Computed values

Crystal & Space group & Theory & Remark & B/G & Speed of longitudinal sound waves [km/s] & Transverse acoustic velocity [km/s] & Debye velocity [km/s] & Characteristic Debye temperature Θ [K] & Minimum phonon thermal conductivity [W/(m·K)] \\
\hline
IrPt$_{6}$Zn & C2/m, No. 12 & r2SCAN meta-GGA & metallic, and in good metals electrons carry most of the heat & 3.29 & 4.30 & 2.00 & 2.25 & 273 & 0.76 \\
Sc$_{2}$Ni$_{2}$Cu & Immm, No. 71 & r2SCAN meta-GGA & metallic, and in good metals electrons carry most of the heat & 3.57 & 5.33 & 2.41 & 2.71 & 326 & 0.92 \\
Ni12Al3Sb & P4/mmm & r2SCAN meta-GGA & metallic, and in good metals electrons carry most of the heat & 1.94 & 6.35 & 3.51 & 3.91 & 517 & 1.5 \\
Ba8Pd3As & R-3m & r2SCAN+rVV10 & - & 2.51 & 2.22 & 1.13 & 1.27 & 105 & 0.19 \\
Na$_{3}$BeAlSi$_{2}$O$_{8}$ & P2$_{1}$2$_{1}$2, No. 18 & r2SCAN meta-GGA & - & 1.55 & 7.45 & 4.39 & 4.86 & 634 & 1.7 \\
C$_{12}$H$_{24}$Si$_{3}$ & Fdd2, No. 43 & r2SCAN+rVV10 & - & 2.17 & 3.66 & 1.96 & 2.18 & 299 & 0.89 \\
TiPd$_{3}$Au$_{2}$ & Cmmm, No. 65 & r2SCAN meta-GGA & metallic, and in good metals electrons carry most of the heat & 2.78 & 4.42 & 2.18 & 2.45 & 291 & 0.78 \\
Nd$_{2}$Sn$_{2}$O$_{7}$ & Fd$\bar{3}$m, No. 227 & r2SCAN meta-GGA & - & 1.91 & 6.58 & 3.66 & 4.07 & 508 & 1.4 \\
RePCl$_{9}$ & P$\bar{1}$, No. 2 & r2SCAN+rVV10 & - & 1.85 & 2.78 & 1.56 & 1.74 & 177 & 0.39 \\
Mg2Mn3O8 & P63mc & r2SCAN+U & - & 2.13 & 7.74 & 4.16 & 4.64 & 637 & 1.9 \\
HfZrSi$_{2}$ & Pmc2$_{1}$, No. 26 & r2SCAN meta-GGA & metallic, and in good metals electrons carry most of the heat & 1.53 & 6.08 & 3.59 & 3.98 & 458 & 1.1 \\
RhPtCuAl & F$\bar{4}$3m, No. 216 & r2SCAN meta-GGA & metallic, and in good metals electrons carry most of the heat & 2.71 & 5.17 & 2.57 & 2.88 & 363 & 1.0 \\